Calculated properties

FeB-type thorium monosilicide / DFT (PBEsol) / unit cell volume (Z = 4) 188.2 Å³ / volume per atom 23.53 Å³
Ir2HgGa (P42/mmc) / r2SCAN meta-GGA / unit cell volume 250.4 Å³ / number of formula units Z 4
monoclinic strontium gallium tantalum oxide (SrGaTaO5) (C2/c) / MACE-MPA-0 (machine-learned potential) / unit cell volume 453.7 Å³ / number of atoms in the cell 32 / volume per atom 14.18 Å³
tetragonal carbon ditelluride (P42/mnm) / r2SCAN+D3(BJ) / unit cell volume 218.7 Å³ / number of formula units Z 2